First-principles data

Q: What does WC give for AlHf₄TiC₂ (No. 187)?
A: The N(E) within ~0.2 eV of EF is 0.411 states/eV per atom.

Task: estimate the r²SCAN+rVV10 result for ZnCo₃ (No. 187).
Answer: N(E) within ~0.2 eV of EF 0.818 states/eV per atom, ⟨vF⟩ 2.847 10⁵ m/s, spin polarization P close to the Fermi level -65.06 % and max. atomic spin moment ms 1.909 Bohr magnetons